DFT results

We ran r2SCAN on Na₃VO₄ (Pnma) and found that its unit cell volume (Z = 4) is 397.4 Å³. When NbF (P21/c) is calculated with r2SCAN, the cell volume (Z = 40) is 1493 Å³. When Cd₃HgSeTe₃ (Cm) is calculated with PET-OMAD-S (machine-learned potential), the unit cell volume is 524.7 Å³ and the number of formula units Z is 2. When Mn₇Fe₂O₆ (C2/m) is calculated with r2SCAN, the cell volume V is 351.7 Å³ and the number of formula units Z is 2. When Al4P2AsSb (Pmm2) is calculated with PBEsol, the volume of the conventional unit cell is 184.4 Å³, the number of formula units Z is 1 and the volume per atom is 23.05 Å³. We ran PBE on Ge₃Si (R3̄m) and found that its unit cell volume (hexagonal axes) is 548.3 Å³ and its number of formula units Z is 6. We ran PET-OMAD-S (machine-learned potential) on BaWO₃ (Pm3̄m) and found that its unit cell volume (Z = 1) is 65.38 Å³ and its volume per atom is 13.08 Å³. When MnGaB (Cmmm) is calculated with r2SCAN, the volume of the conventional unit cell (12 atoms) is 139.3 Å³ and the volume per atom is 11.61 Å³. We ran r2SCAN on Zr₄AsP₃Te₂Se₂ (P1) and found that its cell volume V is 250.8 Å³ and its number of formula units Z is 1. When PtAu (P-6m2) is calculated with LDA, the unit cell volume is 31.60 Å³ and the number of formula units Z is 1. When Cu₂In₂STe₃ (C2) is calculated with r2SCAN, the unit cell volume is 444.7 Å³ and the number of formula units Z is 2. When layered perovskite Sr₂RuO₄ (I4/mmm) is calculated with PBE, the unit cell volume (Z = 2) is 194.1 Å³. When cubic perovskite ScRh₃B is calculated with PBE, the conventional cell volume (5 atoms) is 69.89 Å³. We ran MACE-MPA-0 (machine-learned potential) on Pd₅As (C2/m) and found that its cell volume V (24 atoms) is 372.3 Å³ and its volume per atom is 15.51 Å³. We ran SevenNet-0 (machine-learned potential) on wurtzite InSb (P6₃mc) and found that its conventional cell volume is 146.2 Å³ and its number of formula units Z is 2. We ran r2SCAN on Cd3S2Se (Cmc21) and found that its volume of the conventional unit cell is 635.9 Å³, its number of formula units Z is 4 and its volume per atom is 26.50 Å³. We ran PET-OMAD-S (machine-learned potential) on LuIn₃ (Pm3̄m) and found that its unit cell volume (4 atoms) is 92.94 Å³. When NbRuZn (P6₃/mmc) is calculated with PBEsol, the unit cell volume (6 atoms) is 88.30 Å³ and the volume per atom is 14.72 Å³. When ZrO₂ (Pbcn) is calculated with rigid-ion Morse (force field), the volume of the unit cell (Z = 4) is 151.6 Å³. When NiSnBi (R3̄m) is calculated with PBEsol, the unit cell volume (hexagonal axes, 18 atoms) is 403.3 Å³ and the volume per atom is 22.40 Å³. We ran PBE+D3(BJ) on CdCl₂ (R3̄m) and found that its cell volume (hexagonal axes, 9 atoms) is 223.7 Å³. When Ti₂ZnN MAX phase is calculated with r2SCAN, the cell volume is 104.0 Å³ and the number of formula units Z is 2. We ran r²SCAN+rVV10 on Cs₂Be₃TeS₃ (Cc) and found that its cell volume V (36 atoms) is 854.3 Å³. We ran BLYP on Ta4AlC3 (P63/mmc) and found that its volume of the conventional unit cell is 213.1 Å³, its number of atoms in the cell is 16 and its volume per atom is 13.32 Å³. We ran PBE+U on Rb₄KFe₃O₆ (I4̄2d) and found that its cell volume is 1147 Å³, its number of atoms in the cell is 56 and its volume per atom is 20.48 Å³. When Mn₂OF₂ (Cc) is calculated with r2SCAN, the cell volume V is 248.2 Å³ and the number of atoms in the cell is 20. When Mg₃Zn₂S₅ (R3̄m) is calculated with MACE-MPA-0 (machine-learned potential), the unit cell volume (hexagonal axes) is 517.0 Å³, the number of atoms in the cell is 30 and the volume per atom is 17.23 Å³. When Mg3In36CrN40 (Pm) is calculated with r2SCAN, the cell volume (80 atoms) is 1229 Å³ and the volume per atom is 15.36 Å³. We ran r²SCAN+rVV10 on YInTe₂ (R3̄m) and found that its cell volume (hexagonal axes) is 399.0 Å³, its number of formula units Z is 3 and its volume per atom is 33.25 Å³. We ran PBEsol on NiAs-type RhTe and found that its unit cell volume (4 atoms) is 77.89 Å³. We ran r²SCAN+D3(BJ) on LaOsGe₃ (I4mm) and found that its cell volume V is 198.7 Å³ and its number of atoms in the cell is 10. When Cu is calculated with LDA, the unit cell volume (4 atoms) is 43.45 Å³ and the volume per atom is 10.86 Å³.